Simulation summary

Task: estimate the DFT (r2SCAN) result for Ni₂Gd₃ in C2/m.
Answer: bare conduction-electron plasma energy E_p 2.62 eV, lowest principal unscreened plasma frequency 2.17 eV, energy of the lowest plasmon mode 12.85 eV, plasmonic quality factor −ε_1/ε_2 at 633 nm 0.12, solar absorptance at zero transmittance 43 % and T_vis of a 10 nm film 26 %

Task: estimate the DFT (r2SCAN) result for SnZn₅Y₂ in Cmcm.
Answer: bare conduction-electron plasma energy E_p 3.23 eV, lowest principal unscreened plasma frequency 1.91 eV, energy of the lowest plasmon mode 13.42 eV, plasmonic quality factor −ε_1/ε_2 at 633 nm 0.15, solar absorptance at zero transmittance 43 % and T_vis of a 10 nm film 26 %